Y5In2O2 (Imma) by r2SCAN meta-GGA → CIELAB lightness L* 73, a* (CIELAB colour) 1, yellowness (b*) 3, CIELAB chroma C* 4
Ti4NiRh (P4/mmm, no. 123) by r2SCAN meta-GGA → CIELAB lightness L* 82, a* (CIELAB colour) -3, yellowness (b*) 8, CIELAB chroma C* 8
TmAlGe (Cmcm) by r2SCAN meta-GGA → CIELAB lightness L* 78, a* (CIELAB colour) 4, yellowness (b*) -1, CIELAB chroma C* 4
LaSc2Ge4 (Immm, no. 71) by r2SCAN meta-GGA → CIELAB lightness L* 72, a* (CIELAB colour) 4, yellowness (b*) -2, CIELAB chroma C* 5